{"compound": "LiBa3Ta2O5(BO3)2F", "space_group": "Amm2, #38", "method": "r²SCAN", "magnetic moment [μB per atom]": 0.0}